First-principles data

We ran PET-OMat-S (machine-learned potential) on Sc6Ru5Sn in Immm and found that its energy of formation is -0.57 eV/atom.
When fluorite CaF$_{2}$ is calculated with PET-MAD-S 1.6 (machine-learned potential), the energy of formation is -4.27 eV/atom. When it is measured, the formation enthalpy is -1219.6 kJ/mol (fluorite, 298.15 K).
When HfZr$_{2}$Se$_{3}$TeS$_{2}$ in #8 is calculated with SevenNet-l3i5 (machine-learned potential) (remark: doubtful: it includes the strain energy of another functional's geometry), the energy of formation is -1.31 eV/atom.
We ran r²SCAN on CsAgPb$_{2}$F$_{8}$ in #10 and found that its energy of formation is -2.20 eV/atom.
We ran rev-vdW-DF2 on chalcopyrite CuAlS$_{2}$ (remark: doubtful: it includes the strain energy of another functional's geometry) and found that its energy of formation is -0.94 eV/atom.
When Ba$_{3}$AlP$_{3}$ in #64 is calculated with r2SCAN+rVV10, the energy of formation is -1.25 eV/atom.
We ran r2SCAN+rVV10 on Ga$_{2}$SnTe$_{4}$ in #66 and found that its energy of formation is -0.32 eV/atom.
When LaAuZnP$_{2}$ in #8 is calculated with r²SCAN, the energy of formation is -0.85 eV/atom.
When Sr$_{3}$Ga$_{4}$ in #71 is calculated with r²SCAN, the energy of formation is -0.54 eV/atom.
We ran r2SCAN+rVV10 on TlAgSbBr5 in C2/c and found that its energy of formation is -0.64 eV/atom.
When NiSeCl in #59 is calculated with r2SCAN+rVV10, the energy of formation is -0.62 eV/atom.
When Ni$_{2}$AgCu$_{4}$ in #44 is calculated with PBEsol, the energy of formation is 0.08 eV/atom.
We ran r2SCAN+rVV10 on P$_{2}$S$_{3}$ in #31 and found that its energy of formation is -0.17 eV/atom. In experiments on P2S3 (phase not stated), the formation enthalpy is -19.2 kcal/mol (relative to white phosphorus).
When LaSnTe in #129 is calculated with r2SCAN+rVV10, the energy of formation is -1.27 eV/atom.
We ran r²SCAN on Pr$_{2}$MgPdO$_{6}$ in #14 and found that its energy of formation is -2.64 eV/atom.
We ran r²SCAN on HfTaAl$_{2}$ in #123 and found that its energy of formation is -0.32 eV/atom.
We ran r2SCAN+U on Li$_{3}$MnTeO$_{6}$ in #5 and found that its energy of formation is -1.92 eV/atom.
When Co$_{2}$WSi$_{2}$ in #139 is calculated with PBEsol, the energy of formation is -0.24 eV/atom.
We ran HSE06 on YAgMo$_{2}$O$_{8}$ in #164 and found that its energy of formation is -2.15 eV/atom.
When PdIn$_{2}$ in #166 is calculated with PET-MAD-S 1.6 (machine-learned potential), the energy of formation is -0.29 eV/atom.
We ran r²SCAN on ScNi$_{2}$Sb in #194 and found that its energy of formation is -0.60 eV/atom.
When Hf$_{4}$C$_{2}$Te in #166 is calculated with r²SCAN, the energy of formation is -0.79 eV/atom.
When KAuNpSe$_{3}$ in #63 is calculated with r2SCAN+rVV10, the energy of formation is -1.27 eV/atom.
When ordered Hf$_{0.5}$Zr$_{0.5}$CoNiZn in #115 is calculated with HSE06 (remark: doubtful: it includes the strain energy of another functional's geometry), the energy of formation is -0.18 eV/atom.
When Nb2PtAl3 in P3m1 is calculated with SevenNet-0 (machine-learned potential) (remark: doubtful: it relaxed to a cell whose proportions differ from the given one's by over 8%), the energy of formation is -0.39 eV/atom.
When BaPb$_{2}$ in #191 is calculated with RPA@r2SCAN, the energy of formation is -0.44 eV/atom.
When Hf$_{4}$GeC$_{2}$As in #187 is calculated with r²SCAN, the energy of formation is -0.99 eV/atom.
We ran r²SCAN on BaCuP2O7 in P-1 and found that its energy of formation is -2.44 eV/atom.
When Ca$_{2}$HoUO$_{6}$ in #146 is calculated with r2SCAN+U, the energy of formation is -3.62 eV/atom.
When ordered Hf$_{0.5}$Zr$_{0.5}$Ni$_{2}$ in #216 is calculated with HSE06 (remark: doubtful: it includes the strain energy of another functional's geometry), the energy of formation is -0.34 eV/atom.
When SmRhZn in Pnma is calculated with r²SCAN, the energy of formation is -0.73 eV/atom.
We ran PBEsol on SrCo$_{2}$GeP in #107 and found that its energy of formation is -0.69 eV/atom.